{"compound": "copper trifluoride", "space_group": "R-3c", "system": "+2.4% biaxial strain in the (10-10) plane, other dimensions held", "method": "DFT-PBEsol", "lowest optical phonon frequency at Γ (imaginary shown as negative) [cm-1]": 69.38}
{"compound": "β-indium(II) selenide", "system": "+0.5% uniaxial strain along [11-20]", "method": "rVV10", "lowest optical phonon frequency at Γ (imaginary shown as negative) [cm-1]": 16.37}
{"compound": "Hf3TiIn", "space_group": "Imm2", "system": "+1% uniaxial strain along [100]", "method": "DFT-PBEsol", "lowest optical phonon frequency at Γ (imaginary shown as negative) [cm-1]": 53.13}
{"compound": "Hf6Nb2VIn3", "space_group": "Cmmm", "method": "DFT-r2SCAN", "remark": "doubtful", "lowest optical phonon frequency at Γ (imaginary shown as negative) [cm-1]": 52.67}
{"compound": "Y2PdGa", "space_group": "Amm2", "method": "DFT-HSE06", "lowest optical phonon frequency at Γ (imaginary shown as negative) [cm-1]": 103.8}
{"compound": "BaFe2PAs", "space_group": "I4mm", "system": "+1.5% uniaxial strain along [100]", "method": "DFT-r2SCAN", "lowest optical phonon frequency at Γ (imaginary shown as negative) [cm-1]": 94.98}
{"compound": "ZnIn2SiO6", "space_group": "R-3", "method": "DFT-PBEsol", "lowest optical phonon frequency at Γ (imaginary shown as negative) [cm-1]": 106.9, "average high-frequency dielectric constant": 4.747, "mean phonon thermal conductivity κph at a temperature of 300 K [W m⁻¹ K⁻¹]": 3.323, "κ_lat ⊥ c at room temperature [W m⁻¹ K⁻¹]": 3.242, "κph ∥ c at room temperature [W m⁻¹ K⁻¹]": 3.486, "directionally averaged lattice thermal conductivity at room temperature without isotope scattering [W m⁻¹ K⁻¹]": 3.330}
{"compound": "BaPbSO6", "space_group": "P312", "system": "on the lattice of RaPbSO6", "method": "DFT (LDA)", "lowest optical phonon frequency at Γ (imaginary shown as negative) [cm-1]": 80.32}
{"compound": "SrAgGe3", "space_group": "I4mm", "method": "DFT-HSE06", "lowest optical phonon frequency at Γ (imaginary shown as negative) [cm-1]": 70.00}
{"compound": "gamma-GaSe", "space_group": "R3m", "method": "DFT (LDA)", "lowest optical phonon frequency at Γ (imaginary shown as negative) [cm-1]": 56.53}
{"compound": "Co2Ni3Ag", "space_group": "P4/mmm", "system": "-0.75% biaxial strain in the (001) plane", "method": "EAM (force field)", "lowest optical phonon frequency at Γ (imaginary shown as negative) [cm-1]": 71.49}
{"compound": "Cu2Al2SeS3", "space_group": "C2", "system": "+2% uniaxial strain along [010], other dimensions held", "method": "DFT-HSE06", "lowest optical phonon frequency at Γ (imaginary shown as negative) [cm-1]": 73.84}
{"compound": "Cr5S4", "space_group": "I4/m", "method": "DFT-PBEsol", "remark": "not the ground state", "lowest optical phonon frequency at Γ (imaginary shown as negative) [cm-1]": 169.2}
{"compound": "palladium ditelluride", "space_group": "Pnnm", "method": "DFT-r2SCAN", "lowest optical phonon frequency at Γ (imaginary shown as negative) [cm-1]": 42.61}
{"compound": "CuAlSTe", "space_group": "Cc", "system": "+2% biaxial strain in the (001) plane", "method": "DFT-PBEsol", "lowest optical phonon frequency at Γ (imaginary shown as negative) [cm-1]": 68.21}
{"compound": "Ti3NiPd2Ge3", "space_group": "Amm2", "system": "+3% uniaxial strain along [100]", "method": "DFT-PBEsol", "lowest optical phonon frequency at Γ (imaginary shown as negative) [cm-1]": 86.20}